{"compound": "wurtzite GaN", "space_group": "P63mc", "system": "Li on Ga's site next to interstitial H", "method": "DFT-r2SCAN", "pairing energy for Li_Ga⁻ + Hᵢ⁺ -> (Li_Ga-Hᵢ)⁰ (positive means attraction) [eV]": 2.07, "pairing energy for Li_Ga²⁻ + Hᵢ⁺ -> (Li_Ga-Hᵢ)⁻ (positive means attraction) [eV]": 2.58}
{"compound": "InGaZnO4", "space_group": "P2/m", "system": "Sn on In's site next to a vacancy of Ga, an ordered alloy", "method": "DFT-HSE06", "remark": "v_Ga(-2) can rearrange into a lower defect; v_Ga can rearrange into a lower defect", "pairing energy for Sn_In⁺ + V_Ga²⁻ -> (Sn_In-V_Ga)⁻ (positive means attraction) [eV]": 0.73}
{"compound": "zinc-blende gallium monoarsenide", "space_group": "F4̄3m", "system": "pair made of a Si dopant on a Ga site and a B dopant on a Ga site", "method": "DFT-r2SCAN", "pairing energy for B_Ga⁰ + Si_Ga⁺ -> (B_Ga-Si_Ga)⁺ (positive means attraction) [eV]": -0.05}
{"compound": "ordered Hf₀.₅Zr₀.₅O₂", "space_group": "Pc", "system": "pair made of a La dopant on a Hf site and an Al dopant on a Zr site, an ordered alloy", "method": "PBE0", "remark": "the host may rearrange around Al_Zr–La_Hf(+1); the host may rearrange around La_Hf(+1)", "pairing energy for Al_Zr⁰ + La_Hf⁺ -> (Al_Zr-La_Hf)⁺ (positive means attraction) [eV]": 1.42}
{"compound": "C-type yttrium sesquioxide", "system": "pair made of a Ca dopant on an Y site and an Al dopant on an Y site", "method": "DFT-HSE06", "pairing energy for Fermi energy at mid-gap (positive means attraction) [eV]": 0.11, "pairing energy for Fermi energy at the conduction band edge (positive means attraction) [eV]": -0.24, "pairing energy for neutral pair from neutral constituents (positive means attraction) [eV]": 0.77}
{"compound": "zinc-blende Si₀.₅Ge₀.₅", "space_group": "F4̄3m", "system": "pair made of interstitial H and a P dopant on a Ge site, an ordered alloy", "method": "DFT-HSE06", "pairing energy for Fermi energy at the valence band edge (positive means attraction) [eV]": -0.14, "pairing energy for Fermi energy at mid-gap (positive means attraction) [eV]": 0.85, "pairing energy for Fermi energy at the conduction band edge (positive means attraction) [eV]": 0.85, "pairing energy for neutral pair from neutral constituents (positive means attraction) [eV]": 1.76}
{"compound": "baddeleyite-type hafnium(IV) oxide", "system": "pair made of an In dopant on a Hf site and a Ba dopant on a Hf site", "method": "DFT-HSE06", "pairing energy for Ba_Hf²⁻ + In_Hf⁻ -> (Ba_Hf-In_Hf)³⁻ (positive means attraction) [eV]": -0.12}
{"compound": "wurtzite aluminium nitride", "space_group": "P6₃mc", "system": "pair made of a native N interstitial and a native N interstitial", "method": "DFT-r2SCAN", "pairing energy for Nᵢ⁺ + Nᵢ⁺ -> (Nᵢ-Nᵢ)²⁺ (positive means attraction) [eV]": 1.67, "pairing energy for Nᵢ⁰ + Nᵢ⁺ -> (Nᵢ-Nᵢ)⁺ (positive means attraction) [eV]": 1.80, "pairing energy for Nᵢ⁰ + Nᵢ⁰ -> (Nᵢ-Nᵢ)⁰ (positive means attraction) [eV]": 1.62, "pairing energy for Nᵢ⁻ + Nᵢ⁰ -> (Nᵢ-Nᵢ)⁻ (positive means attraction) [eV]": 0.89, "pairing energy for Nᵢ⁻ + Nᵢ⁻ -> (Nᵢ-Nᵢ)²⁻ (positive means attraction) [eV]": 0.20}
{"compound": "quartz (silicon(IV) oxide)", "space_group": "P3₂21", "system": "pair made of a F dopant on an O site and an As dopant on a Si site", "method": "PBE0", "pairing energy for As_Si⁺ + F_O⁺ -> (As_Si-F_O)²⁺ (positive means attraction) [eV]": -1.06, "pairing energy for As_Si⁻ + F_O⁺ -> (As_Si-F_O)⁰ (positive means attraction) [eV]": 4.15, "pairing energy for As_Si⁻ + F_O⁻ -> (As_Si-F_O)²⁻ (positive means attraction) [eV]": 0.58}
{"compound": "baddeleyite (zirconium(IV) oxide)", "system": "pair made of interstitial F and a Ga dopant on a Zr site", "method": "PBE0", "remark": "the host may rearrange around F_i(0); F_i can rearrange into a lower defect", "pairing energy for Ga_Zr⁰ + Fᵢ⁰ -> (Ga_Zr-Fᵢ)⁰ (positive means attraction) [eV]": 2.22}
{"compound": "CaF2", "space_group": "Fm-3m", "system": "La on Ca's site next to a vacancy of F", "method": "DFT-HSE06", "remark": "the host may rearrange around La_Ca(-1)", "pairing energy for La_Ca⁻ + V_F⁻ -> (La_Ca-V_F)²⁻ (positive means attraction) [eV]": 0.05}
{"compound": "elemental silicon-I", "system": "pair made of substitutional Pt and substitutional Bi", "method": "DFT-HSE06", "pairing energy for Bi_Si⁺ + Pt_Si⁰ -> (Bi_Si-Pt_Si)⁺ (positive means attraction) [eV]": 0.11, "pairing energy for Bi_Si⁺ + Pt_Si⁻ -> (Bi_Si-Pt_Si)⁰ (positive means attraction) [eV]": 0.45}
{"compound": "rutile (titanium(IV) oxide)", "system": "pair made of a Mg dopant on a Ti site and an Al dopant on a Ti site", "method": "DFT-HSE06", "remark": "sensitive to the host's soft mode", "pairing energy for Al_Ti⁰ + Mg_Ti⁰ -> (Al_Ti-Mg_Ti)⁰ (positive means attraction) [eV]": 0.71, "pairing energy for Al_Ti⁻ + Mg_Ti²⁻ -> (Al_Ti-Mg_Ti)³⁻ (positive means attraction) [eV]": 0.11}
{"compound": "diamond-cubic germanium", "system": "pair made of substitutional S and substitutional Al", "method": "DFT-r2SCAN", "pairing energy for Al_Ge⁻ + S_Ge²⁺ -> (Al_Ge-S_Ge)⁺ (positive means attraction) [eV]": 1.14}
{"compound": "bixbyite diindium trioxide", "system": "pair made of a Si dopant on an In site and a Mg dopant on an In site", "method": "PBE0", "remark": "the host may rearrange around Mg_In–Si_In(+2); the host may rearrange around Mg_In(+1)", "pairing energy for Mg_In⁺ + Si_In⁺ -> (Mg_In-Si_In)²⁺ (positive means attraction) [eV]": 0.84}
{"compound": "h-boron nitride", "space_group": "P6₃/mmc", "system": "pair made of a N antisite on the B site and a B antisite on the N site", "method": "DFT-r2SCAN", "pairing energy for B_N⁰ + N_B⁺ -> (B_N-N_B)⁺ (positive means attraction) [eV]": 5.10, "pairing energy for B_N⁰ + N_B⁰ -> (B_N-N_B)⁰ (positive means attraction) [eV]": 6.87, "pairing energy for B_N²⁻ + N_B⁰ -> (B_N-N_B)²⁻ (positive means attraction) [eV]": 8.84}